## AgCu2MnSe4 (I-42m)
r²SCAN results
unit cell volume (Z = 2): 356.6 Å³

## W4Ni (I4/m)
GGA-PBEsol results
unit cell volume (Z = 2): 148.4 Å³

## Ti4O7 (P-1)
MS2 results
unit cell volume (22 atoms): 232.5 Å³
volume per atom: 10.57 Å³

## MoB2 (P6_3/mmc)
GGA-PBEsol results
unit cell volume (Z = 2): 56.34 Å³
volume per atom: 9.390 Å³